First-principles data

When dicalcium ruthenate (Ca2RuO4) (Cmce) is calculated with r²SCAN, the volume of the unit cell (28 atoms) is 347.8 Å³ and the volume per atom is 12.42 Å³.
We ran PET-OMAD-S (machine-learned potential) on MgCdF4 (Cmmm) and found that its cell volume is 157.7 Å³, its number of formula units Z is 2 and its volume per atom is 13.14 Å³.
When GaAlN2 (P3m1) is calculated with SevenNet-0 (machine-learned potential), the unit cell volume is 134.0 Å³, the number of atoms in the cell is 12 and the volume per atom is 11.16 Å³.
When Ca2AcUS6 (R3) is calculated with r²SCAN+rVV10, the unit cell volume (hexagonal axes, Z = 3) is 811.8 Å³.
We ran r²SCAN on Ca7Co4Sn13 (P4/m) and found that its unit cell volume (Z = 1) is 572.4 Å³.
When ZnTiO3 (Cmc21) is calculated with rigid-ion Morse (force field) (remark: doubtful: it relaxed to a cell whose proportions differ from the given one's by over 8%), the cell volume is 205.9 Å³ and the number of formula units Z is 4.
We ran PET-OMAD-S (machine-learned potential) on bct tin (I4/mmm) and found that its unit cell volume is 52.39 Å³ and its number of atoms in the cell is 2.
We ran r²SCAN on LaY2Si6N11 (P4bm) and found that its cell volume is 490.0 Å³ and its number of formula units Z is 2.
We ran GGA-PBEsol on titanium monoxide (TiO) (Fm-3m) and found that its unit-cell volume is 75.62 Å³, its number of atoms in the cell is 8 and its volume per atom is 9.453 Å³.
We ran r²SCAN+rVV10 on EuBi2 (Cmcm) and found that its cell volume (12 atoms) is 374.0 Å³ and its volume per atom is 31.17 Å³.
When LaNi2SbC (Cmcm) is calculated with r²SCAN, the conventional cell volume is 339.3 Å³ and the number of formula units Z is 4.
When Zr2CrAg (P4/mmm) is calculated with revTPSS, the unit cell volume (4 atoms) is 72.54 Å³.
When Cr2TiZr2N5 (R3m) is calculated with r²SCAN, the cell volume V (hexagonal axes, 30 atoms) is 308.7 Å³.
When In4BiSb3 (P2/m) is calculated with r²SCAN+rVV10, the volume of the conventional unit cell is 561.4 Å³ and the number of atoms in the cell is 16.
We ran r²SCAN on Ti20Al3Si9 (Pm) and found that its cell volume is 503.4 Å³ and its number of atoms in the cell is 32.
When MgCdHgO3 (Cm) is calculated with SevenNet-0+D3(BJ) (machine-learned potential), the cell volume V (Z = 4) is 367.6 Å³.
When Ba2AgP (R3m) is calculated with PET-OMat-S (machine-learned potential), the unit cell volume (hexagonal axes, Z = 3) is 475.0 Å³ and the volume per atom is 39.58 Å³.
We ran HSE on In2TaNbO8 (P2) and found that its volume of the unit cell (12 atoms) is 144.7 Å³.
We ran GGA-PBEsol on Mg4ScZn5 (P4/mmm) and found that its unit cell volume is 173.2 Å³, its number of atoms in the cell is 10 and its volume per atom is 17.32 Å³.
We ran r²SCAN on SrAgZn2Al (Imm2) and found that its cell volume is 211.1 Å³ and its number of atoms in the cell is 10.
We ran rVV10 on Zr2SnMoTe8 (P2/m) (remark: not the ground state) and found that its volume of the conventional unit cell is 376.4 Å³, its number of formula units Z is 1 and its volume per atom is 31.37 Å³.
We ran r²SCAN on Ti3CrCo4GeSi3 (Pm) and found that its unit-cell volume is 154.0 Å³ and its number of atoms in the cell is 12.
When SrCa4Si2 (I4/mmm) is calculated with r²SCAN, the unit cell volume is 5304 Å³ and the number of formula units Z is 22.
We ran SevenNet-l3i5 (machine-learned potential) on MnCoSe (F-43m) and found that its volume of the unit cell (Z = 4) is 178.3 Å³.
We ran GGA-PBE on Li2Al (Cmcm) and found that its unit cell volume (Z = 4) is 197.1 Å³ and its volume per atom is 16.42 Å³.
When wurtzite SiGe (P63mc) is calculated with GGA-PBEsol, the volume of the unit cell (4 atoms) is 84.83 Å³.
When VSi (P213) is calculated with GGA-PBEsol, the unit-cell volume (8 atoms) is 103.4 Å³.
When Ba4RhO6 (R-3c) is calculated with r²SCAN, the unit cell volume (hexagonal axes, Z = 6) is 1145 Å³.
We ran r²SCAN+rVV10 on Cs6Cd6Te11 (P1) and found that its unit-cell volume is 1860 Å³ and its number of formula units Z is 2.
We ran r²SCAN+U on Na2Li3FeO4 (Pnnm) and found that its cell volume is 426.8 Å³ and its number of atoms in the cell is 40.
When CrMnIrSi (F-43m) is calculated with GGA-PBEsol (remark: doubtful), the cell volume V is 195.4 Å³, the number of atoms in the cell is 16 and the volume per atom is 12.21 Å³.
When In3GaTe2S2 (F222) is calculated with WC (remark: doubtful: the k-mesh, or the interpolation on it, may be too coarse), the volume of the unit cell is 880.3 Å³, the number of formula units Z is 4 and the volume per atom is 27.51 Å³.